Simulation summary

- YbGa₂ (P6₃/mmc, #194), holes: r2SCAN + spin-orbit coupling (remark: The undoped crystal's own electrons and holes change the coefficient by 10 μV/K or more up to 10²¹ per cm³ at 300 K, up to 10²¹ at 600 K and up to 10²¹ at 900 K, and the second set's often at heavier doping and lower temperature too. Those values, of which some even have their sign reversed, hang on the overlap, and on giving electrons and holes the same relaxation time. r2SCAN can close a real gap) S at carrier concentration 1e+18 cm⁻³ and T = 900 K -72 μV/K, S at carrier concentration 1e+19 cm⁻³ and T = 900 K -72 μV/K, S at carrier concentration 1e+20 cm⁻³ and T = 900 K -72 μV/K, S at carrier concentration 1e+21 cm⁻³ and T = 900 K -77 μV/K
- BaSrTi2N4 (P4mm), electrons: r2SCAN + spin-orbit coupling (remark: The undoped crystal's own electrons and holes change the coefficient by 10 μV/K or more up to 10¹⁸ per cm³ at 900 K, and the second set's often at heavier doping and lower temperature too. Those values hang on the gap, and on giving electrons and holes the same relaxation time. r2SCAN usually makes a gap too narrow. HSE06 gives these bands a gap of 1.83 eV) peak thermoelectric power factor per relaxation time at 300 K 7.1 ×10¹⁰ W/(m K² s), peak thermoelectric power factor per relaxation time at 600 K 13 ×10¹⁰ W/(m K² s), peak thermoelectric power factor per relaxation time at 900 K 19 ×10¹⁰ W/(m K² s)